DFT results

Hf1 Mg1 Pt1 Zn1 (P4/nmm, No. 129) / r2SCAN+SOC (remark: doubtful: it includes the strain energy of another functional's geometry) / ΔE relative to the F4̄3m configuration 45.24 meV per atom